The (0001) surface of ZrTa2S6 in P-31m was studied in r2SCAN+rVV10, where its surface energy per unit area equals 0.19 J/m^2. Within r2SCAN on a learned potential's paths, Al migration by the interstitial mechanism in Pt2Al3 in P-3m1 (path: the easiest that leads in all three directions) is found to have an energy barrier for 3D migration of 1.28 eV. Within DFT (r2SCAN), Sc3HfGa4 in Pmma is found to have a cell volume per atom of 18.4 A^3/atom. Within r2SCAN+DMFT at 600 K with a fixed double counting, ordered FeGa0.25Al0.75 in No. 47 is found to have a share of the density of states projected onto magnetic ions at the poorer gap edge in dynamical mean-field theory (0 if there is no gap or a wide band sets it) of 0.00 %. Within DFT (r2SCAN), AlAgAu2 in No. 139 is found to have a DOS(EF) (with SOC) of 0.25 per eV per atom. Zn2Ni3Mo in No. 123 was studied in DFT (r2SCAN), where its magnitude of the Zn quadrupole coupling constant equals 3.30 MHz and its position of the highest-frequency peak in the zinc NQR spectrum equals 0.990 MHz. PdS2O7 in No. 14 was studied in r2SCAN+SOC, where its valence-band spin splitting equals 0.00 meV, its spin-splitting coefficient αVB equals 0.00 eV Å, its spin-splitting energy ΔE (CB) equals 0.00 meV and its spin-splitting coefficient αCB equals 0.00 eV Å. BaSrSn2 in Amm2 was studied in DFT (r2SCAN), where its mean Bader atomic volume of barium equals 31.7 Å³, its mean Bader atomic volume of strontium equals 23.9 Å³ and its mean Bader atomic volume of tin equals 47.3 Å³. PtAgF5 in No. 15 was studied in r2SCAN+SOC (remark: The undoped crystal's own electrons and holes change the coefficient by 10 μV/K or more up to 10²⁰ per cm³ at 600 K and up to 10²¹ at 900 K, and the second set's often at heavier doping and lower temperature too. Those values, of which some even have their sign reversed, hang on the gap, and on giving electrons and holes the same relaxation time. r2SCAN usually makes a gap too narrow. HSE06 gives these bands a gap of 1.82 eV; The holes are so heavy that they may hop rather than move in bands, which the calculation assumes), where its ratio of electrical conductivity to relaxation time along the highest-conductivity axis at 300 K without doping equals 0.00057 ×10¹⁸ per Ω m s, its ratio of electrical conductivity to relaxation time along the highest-conductivity axis at 600 K without doping equals 0.27 ×10¹⁸ per Ω m s, its ratio of electrical conductivity to relaxation time along the highest-conductivity axis at 900 K without doping equals 2.5 ×10¹⁸ per Ω m s, its undoped conductivity-to-relaxation-time ratio in the second most conductive principal direction at 300 K equals 0.00014 ×10¹⁸ per Ω m s, its undoped conductivity-to-relaxation-time ratio in the second most conductive principal direction at 600 K equals 0.035 ×10¹⁸ per Ω m s and its undoped conductivity-to-relaxation-time ratio in the second most conductive principal direction at 900 K equals 0.20 ×10¹⁸ per Ω m s. CrHoO4Cl in No. 12 was studied in r2SCAN+rVV10, where its cell volume per atom equals 15.5 A^3/atom. BaSi2P2 in No. 105 was studied in DFT (r2SCAN), where its energy above the convex hull equals 0.0 meV/atom, its cohesive energy per atom equals 4.34 eV atom⁻¹ and its theoretical density equals 3.61 g cm⁻³. Within r2SCAN+SOC, AlPt6Ni in No. 69 is found to have a magnetocrystalline anisotropy coefficient of 4.26 MJ/m³, a MAE of 3.1 meV per magnetic atom and a spin-only saturation magnetization μ₀M_s of 0.20 T.